Simulation summary

rhombohedral LaGaO3 (R-3c) by DFT-PBEsol → volume of the conventional unit cell (hexagonal axes) 351.3 Å³, number of atoms in the cell 30
RbNaTa2O6 (Amm2) by DFT-r2SCAN → unit cell volume (20 atoms) 254.6 Å³
ScMg2 (Cmcm) by DFT-PBEsol → unit cell volume (Z = 4) 270.0 Å³, volume per atom 22.50 Å³
chalcopyrite AgGaTe2 by r²SCAN0 → volume of the conventional unit cell 486.2 Å³, number of formula units Z 4, volume per atom 30.39 Å³
C49 ZrSi2 by DFT-PBE → unit-cell volume (12 atoms) 201.7 Å³
CoBr2·2H2O (C2/m) by r²SCAN+U+rVV10 → unit cell volume 243.2 Å³, number of formula units Z 2
Mg5ZnO6 (C2/m) by MACE-MPA-0 (machine-learned potential) → unit cell volume 233.4 Å³, number of formula units Z 2
InScN2 (P4/mmm) by DFT-PBE → conventional cell volume (4 atoms) 49.63 Å³
1T-WS2 (P-3m1) by GFN1-xTB (tight binding) → volume of the unit cell (3 atoms) 48.75 Å³
TiW3Si2 (Fmm2) by DFT-r2SCAN → conventional cell volume (24 atoms) 349.0 Å³
GdPt (Pnma) by AM05 → unit cell volume 175.0 Å³, number of formula units Z 4
fergusonite-type NdTaO4 by DFT-r2SCAN → conventional cell volume 318.5 Å³, number of formula units Z 4
SnPbS2 (R-3m) by DFT (LDA) → conventional cell volume (hexagonal axes) 289.0 Å³, number of formula units Z 3, volume per atom 24.08 Å³
Cd2Mg3S3Se2 (Imm2) by DFT-HSE06 → conventional cell volume 502.8 Å³, number of formula units Z 2
AuAgCu2In2 (P3m1) by DFT-PBEsol → cell volume V 98.88 Å³, number of atoms in the cell 6
NbSn3S8 (Pm) by rev-vdW-DF2 → conventional cell volume 271.1 Å³, number of formula units Z 1, volume per atom 22.59 Å³
B2 LaMg (Pm-3m) by r²SCAN+rVV10 → cell volume V 62.18 Å³, number of atoms in the cell 2
ZrS2 (Fd-3m) by vdW-DF2 → cell volume (Z = 16) 1214 Å³, volume per atom 25.29 Å³
Sc6Pd5Si (Cmmm) by DFT-r2SCAN → unit cell volume (Z = 2) 429.4 Å³
Pb2SnSiP4 (I-4) by DFT-HSE06 → cell volume (16 atoms) 397.2 Å³
Ge3Si2C3 (Fmm2) by OFR2 → conventional cell volume (32 atoms) 429.1 Å³, volume per atom 13.41 Å³
NaSbClF3 (Pbca) by DFT-r2SCAN → unit cell volume (Z = 8) 862.6 Å³
Mo3O5 (P-1) by r²SCAN+U → volume of the conventional unit cell (Z = 4) 381.8 Å³, volume per atom 11.93 Å³
BaMg2RhZn (P4/mmm) by DFT-r2SCAN → unit cell volume (Z = 1) 126.8 Å³
Sc2MnNbO7 (Cm) by DFT-PBEsol → cell volume 292.4 Å³, number of formula units Z 2, volume per atom 13.29 Å³
Rb2Au3Tl (Pmma) by HSEsol → unit-cell volume (Z = 2) 346.7 Å³
Ir2Rh4Al3Sn3 (Pmmm) by DFT-HSE06 → cell volume 180.0 Å³, number of formula units Z 1, volume per atom 15.00 Å³
La2AlInO6 (P2_1/c) by DFT-PBEsol → cell volume V 247.8 Å³, number of formula units Z 2
BaBi2O4 (C2/c) by r²SCAN+rVV10 → volume of the conventional unit cell 2325 Å³, number of atoms in the cell 112, volume per atom 20.76 Å³
HgMgSe2 (P6_3mc) by SevenNet-l3i5+D3(BJ) (machine-learned potential) → volume of the unit cell 222.6 Å³, number of atoms in the cell 8
Nb2W4PtAl (Pm) by BEEF-vdW → cell volume (8 atoms) 130.9 Å³, volume per atom 16.36 Å³
OsB4 (P42/nmc) by DFT-HSE06 → unit cell volume (10 atoms) 78.30 Å³, volume per atom 7.830 Å³